## MnCr2SiSe6 (space group R3), -1% equibiaxial strain in (0001)
PBEsol+DMFT results
largest long-lived d-shell local moment in the paramagnetic state: 4.350 μB
max. instantaneous d moment: 4.408 μB

## MnSiO3 (space group R-3), +0.8% biaxial strain in the (0001) plane
rigid-ion Morse (force field) results
min. optical phonon freq. at Γ (imag. as negative): 156.8 cm⁻¹